r²SCAN+U run on BaV(SO4)2 (R-3) finished: second-order elastic constant C11 = 120 GPa, second-order elastic constant C12 = 34.5 GPa, second-order elastic constant C13 = 42.8 GPa, second-order elastic constant C33 = 69.0 GPa, second-order elastic constant C44 = 47.7 GPa, second-order elastic constant C14 = 18.0 GPa